Simulation summary

HSE06 predicts that YRhZn (Cmcm) has a near-Fermi-level density of states (DOS, window half-width ≈ 0.2 eV) of 0.442 states/eV per atom.
r²SCAN predicts that cesium zinc ruthenium fluoride (CsZnRuF$_6$) (Imma, no. 74) has a formation energy from the elements of -2.43 eV/atom.